r²SCAN+rVV10 predicts that BeZnSeTe (space group #160) has a volume of the unit cell (hexagonal axes, 24 atoms) of 541.9 Å³.
HSE06 hybrid DFT predicts that SmN (space group #225) (remark: doubtful: the run may have ended in a false, metastable or unconverged electronic or spin state) has a volume of the unit cell (Z = 4) of 131.3 Å³.
WC predicts that Hf2BaSrO6 (space group P4/mmm) has a volume of the unit cell (10 atoms) of 140.6 Å³.
MACE-MPA-0 (machine-learned potential) predicts that Z-phase TaCrN (space group P4/nmm) has a volume of the unit cell (Z = 2) of 66.95 Å³.
r²SCAN+rVV10 predicts that Ba3Pd4Bi4 (space group Immm) has a volume of the unit cell of 598.0 Å³ and a number of atoms in the cell of 22.
r2SCAN meta-GGA predicts that LaPtZn (space group #187) has a volume of the unit cell (3 atoms) of 67.37 Å³ and a volume per atom of 22.46 Å³.
r²SCAN+rVV10 predicts that Ba$_2$Zn$_{11}$Mn$_2$As$_2$Te$_6$Se$_6$ (space group #115) has a volume of the unit cell (29 atoms) of 735.7 Å³.
DFT-LDA predicts that Pd$_5$PbSb (space group #139) has a volume of the unit cell of 460.3 Å³, a number of formula units Z of 4 and a volume per atom of 16.44 Å³.
DFT (PBEsol) gives YMg$_3$Si$_2$ (space group #191) a volume of the unit cell of 121.0 Å³ and a number of atoms in the cell of 6.
PET-OMat-S (machine-learned potential) predicts that chalcopyrite CuGaSe$_2$ has a volume of the unit cell of 361.9 Å³, a number of formula units Z of 4 and a volume per atom of 22.62 Å³.
MACE-MPA-0+D3(BJ) (machine-learned potential) predicts that Lu2TaNbO8 (space group I-4) has a volume of the unit cell of 285.0 Å³ and a number of atoms in the cell of 24.
CHGNet 0.3.0 (machine-learned potential) predicts that ordered SnS$_{0.5}$Se$_{0.5}$ (space group #166) has a volume of the unit cell (hexagonal axes, 12 atoms) of 316.7 Å³.
MACE-MPA-0 (machine-learned potential) predicts that InZrN$_2$ (space group #74) has a volume of the unit cell of 410.8 Å³, a number of formula units Z of 8 and a volume per atom of 12.84 Å³.
r²SCAN+D3 predicts that rhombohedral Sm has a volume of the unit cell (hexagonal axes) of 302.4 Å³ and a number of atoms in the cell of 9.
vdW-DF-cx predicts that Pb$_2$Mg$_2$STe$_2$Se (space group #38) has a volume of the unit cell of 472.0 Å³ and a number of formula units Z of 2.
r²SCAN+D4 predicts that ordered In$_{0.4}$Al$_{0.6}$N (space group #160) has a volume of the unit cell (hexagonal axes, 30 atoms) of 369.0 Å³.
PET-OMAD-S (machine-learned potential) gives PtCu$_6$ (space group #166) a volume of the unit cell (hexagonal axes) of 253.9 Å³, a number of atoms in the cell of 21 and a volume per atom of 12.09 Å³.
rSCAN predicts that GaYN2 (space group P-4m2) has a volume of the unit cell (4 atoms) of 58.67 Å³.
PET-OMat-S (machine-learned potential) predicts that Hg3SSeTe (space group Imm2) has a volume of the unit cell (12 atoms) of 377.3 Å³ and a volume per atom of 31.45 Å³.
DFT (PBE) gives RuB$_4$ (space group #58) a volume of the unit cell (10 atoms) of 82.47 Å³.
DFT (PBEsol) gives CsK$_3$AuCl$_3$ (space group #221) a volume of the unit cell of 282.3 Å³, a number of formula units Z of 1 and a volume per atom of 35.29 Å³.
r2SCAN meta-GGA gives CuAlOS (space group #129) a volume of the unit cell of 113.3 Å³ and a number of atoms in the cell of 8.
DFT (PBE) gives beta-Sn a volume of the unit cell of 113.3 Å³, a number of atoms in the cell of 4 and a volume per atom of 28.32 Å³.
CHGNet 0.3.0 (machine-learned potential) gives RuIr (space group #123) a volume of the unit cell of 28.43 Å³ and a number of formula units Z of 1.
r2SCAN meta-GGA predicts that LaNiGeH (space group #129) has a volume of the unit cell of 131.9 Å³, a number of atoms in the cell of 8 and a volume per atom of 16.49 Å³.
MACE-MPA-0 (machine-learned potential) gives SnTeO$_4$ (space group #62) a volume of the unit cell of 473.9 Å³, a number of formula units Z of 4 and a volume per atom of 19.75 Å³.
PET-OMat-S+D3(BJ) (machine-learned potential) gives Hf$_2$TiS$_6$ (space group #164) a volume of the unit cell (9 atoms) of 184.6 Å³.
r²SCAN+rVV10 predicts that C$_{20}$H$_{20}$Cu$_5$N$_6$O$_{14}$ (space group #2) has a volume of the unit cell of 618.1 Å³ and a number of atoms in the cell of 65.
DFT (PBE) predicts that TiSnS$_4$ (space group #119) has a volume of the unit cell of 293.8 Å³ and a number of atoms in the cell of 12.
r²SCAN+rVV10 predicts that HgAlSbTe (space group #160) has a volume of the unit cell (hexagonal axes) of 379.3 Å³, a number of formula units Z of 3 and a volume per atom of 31.61 Å³.
DFT (PBEsol) gives La3Fe2N3P2 (space group I4/mmm) a volume of the unit cell of 298.9 Å³ and a number of formula units Z of 2.
PBE+D3(BJ) predicts that CdGa$_2$As$_2$ (space group #65) has a volume of the unit cell (10 atoms) of 204.7 Å³ and a volume per atom of 20.47 Å³.